Simulation summary

Within r2SCAN+rVV10, 4H-CdI$_2$ [P6$_3$mc, No. 186] is found to have an enthalpy of formation of -0.71 eV/atom. Measurements on CdI2 (phase not stated) find a formation enthalpy of -48.4 kcal/mol (298 K). Within r2SCAN, Na$_6$Li$_2$Hg [P4mm, No. 99] is found to have an enthalpy of formation of -0.08 eV/atom. Within r2SCAN, LiNpF$_6$ [Fm$\bar{3}$m, No. 225] is found to have an enthalpy of formation of -3.50 eV/atom. AuRhO$_2$ [P6$_3$/mmc, No. 194] was studied in r2SCAN, where its enthalpy of formation equals -0.66 eV/atom. Within PBE, WOs [Pm$\bar{3}$m, No. 221] is found to have an enthalpy of formation of 0.43 eV/atom. Tl3VSe4 [I-43m] was studied in r2SCAN+rVV10, where its enthalpy of formation equals -0.63 eV/atom. Within r2SCANh, Sr$_2$ZnWO$_6$ [I4/m, No. 87] is found to have an enthalpy of formation of -2.70 eV/atom. AlCrWO$_6$ [P4$_2$nm, No. 102] was studied in r2SCAN+U, where its enthalpy of formation equals -2.59 eV/atom. Ti2CuGa [P4/mmm] was studied in PET-OMAD-S (machine-learned potential), where its enthalpy of formation equals -0.29 eV/atom. Within r2SCAN+rVV10, vysotskite (PdS) is found to have an enthalpy of formation of -0.47 eV/atom. Measurements on it find a formation enthalpy of -75 kJ/mol. Within PBE, NiCu$_5$ [C2/m, No. 12] (remark: doubtful: it includes the strain energy of another functional's geometry) is found to have an enthalpy of formation of 0.03 eV/atom. SrCaMn2O6 [Pmn21] was studied in r2SCAN, where its enthalpy of formation equals -2.59 eV/atom.